Simulation summary

Crystal	Symmetry	Case	Method	Remark	Result
Rb2TcIBr5	I4mm	-	r2SCAN+rVV10	-	energy above hull 8 meV/atom; cohesive energy 3.15 eV/atom; density 4.46 g/cm³; formation energy with spin-orbit coupling -1.237 eV/atom
Na2SiMoN4	I-4	on the lattice of Na2GeMoN4	DFT (PBEsol)	-	shear modulus (Hill average) 45.91 GPa; Young's modulus (Hill average) 111.4 GPa; elastic constant C11 128.2 GPa; elastic constant C12 13.54 GPa; elastic constant C13 48.52 GPa
CsV(SO4)2	P-3	(10-10) surface plane, outermost layer O, subsurface SO	r2SCAN+U	-	filled surface states above valence top 0.16 eV; tensile surface stress averaged over directions 0.8 N/m
Cs2RbScF6	-	(110)-oriented slab, about 13 Å thick (on the ordered crystal's own axes), with Cl for the outermost F	DFT (PBEsol)	-	ionization potential 5.83 eV
YCrOTe2	C2/m	-	DFT (r2SCAN)	-	bulk modulus 66 GPa
AgHfF7	P2_1	-	hybrid DFT (HSE06)	-	magnetic moment 0.00 μB/atom
Ag2Au2Zn5	C2/m	-	DFT (r2SCAN)	-	colour CIELAB (L*) 89; colour CIELAB (a*) 2; colour CIELAB (b*) 2; colour CIELAB (C*) 3
monolayer Bi2Se3 stacked on monolayer Mo0.25W0.75Se2	-	-	HSE06 with r2SCAN's spin-orbit shift	unreliable, as it has next to no gap	calculated lower sheet's gap 1.74 eV; calculated upper sheet's gap 0.915 eV
Hg2CdTe2S	Cmc2_1	-	r2SCAN + SOC	The undoped crystal's own electrons and holes change the coefficient by 10 μV/K or more up to 10¹⁸ per cm³ at 300 K, up to 10¹⁹ at 600 K and up to 10²⁰ at 900 K, and the second set's often at heavier doping and lower temperature too. Those values, of which some even have their sign reversed, hang on the gap, and on giving electrons and holes the same relaxation time. r2SCAN usually makes a gap too narrow. HSE06 gives these bands a gap of 0.47 eV	undoped conductivity over relaxation time (c, 300 K) 0.12 ×10¹⁸ per Ω m s; undoped conductivity over relaxation time (c, 600 K) 0.67 ×10¹⁸ per Ω m s; undoped conductivity over relaxation time (c, 900 K) 1.6 ×10¹⁸ per Ω m s
ScRuGa3	Pm-3m	-	DFT (r2SCAN)	-	interband ε2 (0.5 eV) 37; interband ε2 (0.75 eV) 24; interband ε2 (1 eV) 23; interband ε2 (1.25 eV) 20; interband ε2 (1.5 eV) 23; interband ε2 (2 eV) 25
CaTaN2	R-3m	-	DFT (r2SCAN)	-	width of the clear window above the lowest plasmon 0.00 eV; width of the hyperbolic range of photon energy 0.47 eV; chroma C* 2; lightness L* 57; redness a* 2; yellowness b* 0.0
NaV(HAsO4)(AsO4)	Pc	-	r2SCAN+U	-	formation energy -1.68 eV/atom
Rb2MnTe2	Ibam	-	r2SCAN+rVV10	-	formation energy -1.08 eV/atom
BaZnOSe	Cmcm	-	DFT (r2SCAN)	-	electron mass (along a) 0.17 m_e; electron mass (along b) 0.31 m_e; electron mass (along c) 0.48 m_e
C11b HfPd2	-	-	DFT (r2SCAN)	-	formation energy -0.82 eV/atom
Co2PdNi3	C2/m	(100) surface plane, 8.2 Å film	r2SCAN+rVV10	-	magnetic moment 1.09 μB/atom